DFT results

According to PBEsol, MnRuAl (P4/nmm, tetragonal) has a bulk elastic modulus of 237 GPa.

At the r2SCAN level, Dy$_{6}$Mn$_{23}$ (Fm-3m, cubic) shows a bulk elastic modulus of 68 GPa.

According to r2SCAN, SrYMg2 (P4/mmm) has a bulk elastic modulus of 30 GPa.

At the HSE06 level, lithium hydride (Fm-3m, cubic) shows a bulk elastic modulus of 38 GPa. Experimentally, LiH (Fm-3m) has a bulk modulus of 32.35 GPa (single crystal, 298 K, 7Li isotope, adiabatic).